DFT results

Calculations on Tl₃BiSb₂Te₆ in #12 with r²SCAN+rVV10 yield a formation energy of -0.3 eV/atom. Calculations on quartz (SiO₂) in #154 with HSE06+BSE yield a binding energy of the lowest direct exciton of 1.149 eV and a refractive index at 589 nm with excitons of 1.601. In the lab, it shows an exciton binding energy of 0.6 eV (α-quartz, single crystal, approximate, absorption edge minus first exciton peak) and a refractive index of 1.544 (quartz, at 589 nm, birefringent). With DFT (PBEsol), we obtain for In₂ScAl₂N₅ in #160 (on the lattice of In2GaAl2N5) a lowest optical phonon at the zone centre (negative if imaginary) of 51.68 cm⁻¹. Calculations on langasite-type Ba₃Ga₃NbSi₂O₁₄ with DFT (r2SCAN) yield a mean Bader basin volume (Ba) of 24.0 Å³, a mean Bader basin volume (Ga) of 8.4 Å³, a mean Bader basin volume (Nb) of 8.8 Å³, a mean Bader basin volume (Si) of 2.9 Å³ and a mean Bader basin volume (O) of 15.4 Å³. With PBEsol+SOC, we obtain for PuGa₂ in #191 (+2.25% biaxial strain in the (11-20) plane, other dimensions held) a net magnetic moment of 1.7 μB/atom. With DFT (r2SCAN), we obtain for BaSn₂O₃ in #63 (at 300 K) a frequency below which heat is carried in 100 nm grains (50%) of 55 cm-1 and a frequency below which heat is carried in 100 nm grains (90%) of 438 cm-1. Calculations on L10 TiGa in P4/mmm (double counting: fixed, bands: r2scan, kelvin: 600) with r²SCAN+DMFT at 600 K with a fixed double counting yield a magnetic ions' share of the states at the poorer edge of the gap by DMFT, taken as 0 if there is no gap or a wide band sets it of 0.00 %. With DFT (r2SCAN), we obtain for NiAs-type NbS (-3% biaxial strain in the (10-10) plane) a lowest optical phonon at the zone centre (negative if imaginary) of 153.1 cm⁻¹. Calculations on TbCu₄Al₈ in #139 with DFT (r2SCAN) yield a resistivity times mean free path along worst axis of 18.3 ×10⁻¹⁶ Ω m². Calculations on SrPd₂GaSn in #129 with DFT (r2SCAN) yield an interband ε2 (3 eV) of 5.4 and an interband ε2 (5 eV) of 5.8. Calculations on ZrPtBi in I4/mmm with r²SCAN+rVV10 yield a formation energy of -0.7 eV/atom. With r²SCAN+rVV10 with HSE06 band edges, we obtain for R-3m BaGeF6(11-20) on Pbcn CaB2O4(101) a valence offset (film less substrate) of -2.83 eV and a conduction offset (film less substrate) of -1.49 eV. With r²SCAN+rVV10 with HSE06 band edges, we obtain for a Ge vacancy defect (v_Ge) in Ba₂GeP₂ in #14 (in the growth that favours it most) a formation energy with Fermi level in mid gap of 1.05 eV. With DFT (r2SCAN), we obtain for MnTa₂Se₄ in #12 a rms displacement along one axis at 298 K (Mn) of 0.110 Å, a rms displacement along one axis at 298 K (Ta) of 0.069 Å and a rms displacement along one axis at 298 K (Se) of 0.076 Å. Calculations on Nb2PtGa in P4/mmm with DFT (r2SCAN) yield an electrons per atom (filled shells, Ga 4p) of 2.3 and a band centre from the Fermi level (filled shells, Ga 4p) of -3.43 eV. With DFT (r2SCAN), we obtain for Ni₄SnSiO₈ in #216 (at 4 GPa) a computed band gap of 1.9 eV. Calculations on Ra₂ScTaO₆ in #225 with DFT (r2SCAN) yield a distance to the next valence band of 0.00 eV. With DFT (r2SCAN), we obtain for Zr₄N in #10 a net magnetic moment of 0.0 μB/atom. With DFT (r2SCAN), we obtain for Zr₂Co₂Ga in #71 a colour CIELAB (L*) of 77, a colour CIELAB (a*) of 2, a colour CIELAB (b*) of 0.00 and a colour CIELAB (C*) of 2. With PBEsol + SOC, we obtain for Ni₃In₂Sn in #191 a plasma energy of 4.9 eV, a root mean square Fermi speed of 0.47 ×10⁶ m/s, a states of both spins at Fermi level of 0.68 per eV per atom, an electron phonon coupling lambda of 0.20, a transport electron phonon coupling of 0.21 and a phonon energy below which half of the transport coupling lies of 17 meV. Calculations on hole carriers in BaLaAgO₃ in #11 with r²SCAN + SOC yield a Seebeck coefficient at 900 K (doping 1e+18 per cm³) of 861 μV/K, a Seebeck coefficient at 900 K (doping 1e+19 per cm³) of 663 μV/K, a Seebeck coefficient at 900 K (doping 1e+20 per cm³) of 465 μV/K and a Seebeck coefficient at 900 K (doping 1e+21 per cm³) of 268 μV/K. Calculations on PdAgAu14 in Amm2 with DFT (r2SCAN) yield a nearest neighbours (Au–Au) of 2.87 Å, a nearest neighbours (Pd–Au) of 2.87 Å and a nearest neighbours (Ag–Au) of 2.88 Å. Calculations on hole carriers in Mg(ClO₃)₂·2H₂O in #14 with HSE06 + SOC yield a Seebeck coefficient at 600 K (doping 1e+18 per cm³) of 796 μV/K, a Seebeck coefficient at 600 K (doping 1e+19 per cm³) of 597 μV/K, a Seebeck coefficient at 600 K (doping 1e+20 per cm³) of 401 μV/K and a Seebeck coefficient at 600 K (doping 1e+21 per cm³) of 214 μV/K. With PBEsol + SOC, we obtain for TaW in #227 a phonon energy below which half of the resistivity at 77 K lies of 18 meV.